Within r2SCAN meta-GGA, MnPt in P4/mmm is found to have a heat capacity at constant pressure (T = 300 K) of 48.4 J/(mol K), a specific heat (300 K) of 0.194 J/(g K) and an electronic heat capacity of 0.2 J/(mol K).